Simulation summary

| formula | symmetry | method | result |
|---|---|---|---|
| Ti2NbAl | Cmcm | r2SCAN | unit cell volume (16 atoms) 268.0 Å³ |
| Y2PdZn16 | R3m | r2SCAN | unit cell volume (hexagonal axes) 881.8 Å³; number of atoms in the cell 57; volume per atom 15.47 Å³ |
| K2UF6 | P-62m | r2SCAN+rVV10 | unit cell volume 134.7 Å³; number of atoms in the cell 9; volume per atom 14.97 Å³ |
| AlCa2Si | #38 | r2SCAN+D3(BJ)-ATM | unit cell volume 205.0 Å³; number of atoms in the cell 8 |